Ba2AgAu4Si3 (P-4m2) | r²SCAN | field gradient Vzz (Ba) -3.08 ×10²¹ V/m² | field gradient's asymmetry (Ba) 0.10 | quadrupole coupling size (Ba) 17.6 MHz | highest NQR line (Ba) 8.80 MHz | field gradient Vzz (Ag) 8.77 ×10²¹ V/m² | field gradient's asymmetry (Ag) 0.00